{"compound": "SnMnAc2S6", "space_group": "P21/c", "method": "r²SCAN", "V_zz at the Sn nucleus [×10²¹ V/m²]": 6.58, "quadrupole asymmetry parameter for tin": 0.24}